Crystal, Symmetry, experiment, Functional, Remark, Result
Mn4SiO4(TeO3)Cl2, #11, -, r2SCAN+U+rVV10 and HSE06, -, optical permittivity ε_opt 3.58; ionic dielectric constant 8.34; refr. index 1.89; birefringence 0.092; normal-incidence reflectance below the band gap 0.095; electronic polarizability αe 24.3 Å³ per formula unit
Sr5CaSb4, #12, -, r2SCAN and r2SCAN+rVV10, has imaginary modes, optical permittivity ε_opt 8.64; refr. index 2.94; birefringence 0.299; normal-incidence reflectance below the band gap 0.242; electronic polarizability αe 64.8 Å³ per formula unit; max. polar LO freq. 179 cm-1
Re2O5(SO4)2, #32, -, r2SCAN and r2SCAN+rVV10, -, optical permittivity ε_opt 3.21; ionic dielectric constant 5.42; refr. index 1.79; birefringence 0.189; normal-incidence reflectance below the band gap 0.080; electronic polarizability αe 23.9 Å³ per formula unit
Ba(OH)I·4H2O, P-1, -, r2SCAN and r2SCAN+rVV10, -, optical permittivity ε_opt 2.69; ionic dielectric constant 5.03; refr. index 1.64; birefringence 0.021; normal-incidence reflectance below the band gap 0.059; electronic polarizability αe 16.4 Å³ per formula unit
BaSr2Bi2, #164, -, DFT-HSE06, -, optical permittivity ε_opt 7.87; refr. index 2.81; birefringence 0.118; normal-incidence reflectance below the band gap 0.225; electronic polarizability αe 36.4 Å³ per formula unit
Mg8V5O16, #1, -, DFT-HSE06, -, optical permittivity ε_opt 3.93; refr. index 1.98; birefringence 0.254; normal-incidence reflectance below the band gap 0.109; electronic polarizability αe 34.7 Å³ per formula unit
MgCd4S5, I-4, -, DFT-HSE06, -, optical permittivity ε_opt 4.81; refr. index 2.19; birefringence 0.001; normal-incidence reflectance below the band gap 0.140; electronic polarizability αe 32.7 Å³ per formula unit
Ag2CuTaTe4, P-42m, -, r2SCAN and r2SCAN+rVV10, -, optical permittivity ε_opt 7.41; ionic dielectric constant 0.45; refr. index 2.72; birefringence 0.145; normal-incidence reflectance below the band gap 0.214; electronic polarizability αe 38.6 Å³ per formula unit
In3AlP4, P-43m, -, HSEsol, -, optical permittivity ε_opt 8.61; lowest zone-centre optical mode frequency 71 cm-1; highest Γ-point phonon frequency including LO–TO splitting 431 cm-1
ScCrTeO6, #163, -, r2SCAN+U and HSE06, -, optical permittivity ε_opt 4.11; ionic dielectric constant 9.56; refr. index 2.03; birefringence 0.156; normal-incidence reflectance below the band gap 0.115; electronic polarizability αe 12.2 Å³ per formula unit
AgSnGeO5, #15, -, r2SCAN and HSE06, has imaginary modes, optical permittivity ε_opt 4.59; refr. index 2.14; birefringence 0.401; normal-incidence reflectance below the band gap 0.132; electronic polarizability αe 13.1 Å³ per formula unit; max. polar LO freq. 851 cm-1
CaMg2AsP, #156, -, DFT-HSE06, -, optical permittivity ε_opt 7.28; refr. index 2.70; birefringence 0.053; normal-incidence reflectance below the band gap 0.211; electronic polarizability αe 18.1 Å³ per formula unit
Cu2O(SeO3), P21/c, -, DFT-HSE06, -, optical permittivity ε_opt 3.90; refr. index 1.97; birefringence 0.059; normal-incidence reflectance below the band gap 0.107; electronic polarizability αe 10.3 Å³ per formula unit
BaMn2(PO4)2, #148, -, r2SCAN+U and HSE06, -, optical permittivity ε_opt 3.01; ionic dielectric constant 7.44; refr. index 1.74; birefringence 0.034; normal-incidence reflectance below the band gap 0.072; electronic polarizability αe 15.8 Å³ per formula unit
CdZn2Te3, Cc, -, DFT-HSE06, -, optical permittivity ε_opt 7.28; refr. index 2.70; birefringence 0.012; normal-incidence reflectance below the band gap 0.211; electronic polarizability αe 29.2 Å³ per formula unit
InGa2F9, P321, -, DFT-r2SCAN, -, optical permittivity ε_opt 2.23; ionic dielectric constant 3.64; refr. index 1.49; birefringence 0.024; normal-incidence reflectance below the band gap 0.039; electronic polarizability αe 10.5 Å³ per formula unit
gallium vanadate, #63, -, DFT-r2SCAN, -, optical permittivity ε_opt 4.14; ionic dielectric constant 6.26; refr. index 2.03; birefringence 0.099; normal-incidence reflectance below the band gap 0.116; electronic polarizability αe 8.39 Å³ per formula unit
Fe3F8·2H2O, #2, -, r2SCAN+U and HSE06, -, optical permittivity ε_opt 2.50; ionic dielectric constant 4.30; refr. index 1.58; birefringence 0.091; normal-incidence reflectance below the band gap 0.051; electronic polarizability αe 14.7 Å³ per formula unit
Hf7SiO16, P1, -, PBE0, -, optical permittivity ε_opt 4.15; lowest zone-centre optical mode frequency 63 cm-1; highest Γ-point phonon frequency including LO–TO splitting 834 cm-1
anhydrite (CaSO4), Cmcm, "electronic permittivity = 2.5 (anhydrite, polycrystal, at optical frequencies), refractive index = 1.57 (anhydrous), size of the birefringence = 0.044 (anhydrite, at 589 nm)", DFT-r2SCAN, -, optical permittivity ε_opt 2.59; ionic dielectric constant 4.05; refr. index 1.61; birefringence 0.057; normal-incidence reflectance below the band gap 0.055; electronic polarizability αe 6.30 Å³ per formula unit
Na3Sr3GaP4, P63mc, -, r2SCAN and r2SCAN+rVV10, -, optical permittivity ε_opt 6.64; ionic dielectric constant 7.32; refr. index 2.58; birefringence 0.109; normal-incidence reflectance below the band gap 0.194; electronic polarizability αe 43.2 Å³ per formula unit
Sr2MgBiP, #36, -, r2SCAN and r2SCAN+rVV10, -, optical permittivity ε_opt 8.52; ionic dielectric constant 8.05; refr. index 2.92; birefringence 0.115; normal-incidence reflectance below the band gap 0.240; electronic polarizability αe 25.8 Å³ per formula unit
Sr3Ta4O12F2, #166, -, DFT-HSE06, -, optical permittivity ε_opt 3.90; refr. index 1.98; birefringence 0.053; normal-incidence reflectance below the band gap 0.107; electronic polarizability αe 34.6 Å³ per formula unit
Sr2ZrSnO6, P21/c, -, DFT-r2SCAN, -, optical permittivity ε_opt 4.01; ionic dielectric constant 17.2; refr. index 2.00; birefringence 0.010; normal-incidence reflectance below the band gap 0.112; electronic polarizability αe 16.2 Å³ per formula unit